crystal & space group & case & functional & frequency below which phonons contribute 50% of κ$_L$ in 100 nm grains [cm^-1] & frequency below which phonons contribute 90% of κ$_L$ in 100 nm grains [cm^-1] \\
\hline
orthorhombic Ga$_2$TaSbO$_8$ & Cmmm, orthorhombic & at T = 300 K & r2SCAN meta-GGA & 122 & 293 \\
orthorhombic barium magnesium bismuth arsenide (Ba$_2$MgBiAs) & Cmc2$_1$, orthorhombic & at T = 600 K & r2SCAN+rVV10 & 39 & 90 \\
Sr3Cr2Ge3O12 & Ia-3d & at 600 K & r2SCAN+U & 71 & 190 \\
B1 potassium hydride & - & at T = 300 K & r2SCAN meta-GGA & 88 & 120 \\
orthorhombic magnesium platinum oxide (MgPt$_3$O$_6$) & Cmmm, orthorhombic & at T = 600 K & r2SCAN meta-GGA & 102 & 304 \\
monoclinic tellurium trioxide (TeO$_3$) & C2/m, monoclinic & at T = 600 K & r2SCAN+rVV10 & 91 & 279 \\
trigonal cobalt platinum oxide (CoPt$_2$O$_6$) & P$\bar{3}$1m, trigonal & at T = 600 K & r2SCAN+U & 102 & 212 \\
monoclinic Hg$_2$As$_3$Br & C2/c, monoclinic & at T = 600 K & r2SCAN+rVV10 & 32 & 183 \\
orthorhombic silicon diphosphide & Pbam, orthorhombic & at T = 600 K & r2SCAN+rVV10 & 106 & 204 \\
rhombohedral barium palladium oxide (Ba$_4$PdO$_6$) & R$\bar{3}$c, rhombohedral & at T = 300 K & r2SCAN meta-GGA & 61 & 201 \\
half-Heusler GdNiSb & - & at T = 600 K & r2SCAN meta-GGA & 81 & 137 \\
monoclinic LaScGe$_2$O$_7$ & C2, monoclinic & at T = 600 K & r2SCAN meta-GGA & 74 & 343 \\
trigonal chromium(III) sulfide & - & at T = 300 K & r2SCAN meta-GGA & 92 & 175 \\
SrNb2O4 & Pbcm & at 300 K & r2SCAN meta-GGA & 172 & 303 \\
orthorhombic lithium calcium antimonide (LiCaSb) & Pnma, orthorhombic & at T = 600 K & r2SCAN meta-GGA & 58 & 107 \\
hexagonal lanthanum cobalt indium sulfide (La$_3$CoInS$_7$) & P6$_3$, hexagonal & at T = 300 K & r2SCAN meta-GGA & 35 & 96 \\
rhombohedral CmHCl$_2$ & R3m, rhombohedral & at T = 300 K & r2SCAN+rVV10 & 68 & 115 \\
triclinic RuP$_2$O$_7$ & P$\bar{1}$, triclinic & at T = 600 K & r2SCAN meta-GGA & 77 & 254 \\
orthorhombic chromium antimonate (CrSbO$_4$) & Cmmm, orthorhombic & at T = 600 K & r2SCAN+U & 150 & 335 \\
Sr3Ga2P4 & C2/c & at 300 K & r2SCAN meta-GGA & 52 & 137 \\
cubic Gd-Au-Bi compound Gd$_3$Au$_3$Bi$_4$ & I$\bar{4}$3d, cubic & at T = 300 K & r2SCAN+rVV10 & 29 & 83 \\
AlH3 & Cmcm & at 300 K & r2SCAN meta-GGA & 168 & 282 \\
CoSc2IrO8 & Cmmm & at 600 K & r2SCAN+U & 92 & 324 \\
spinel cadmium chromium sulfide & Fd$\bar{3}$m, cubic & at T = 600 K & r2SCAN meta-GGA & 71 & 199 \\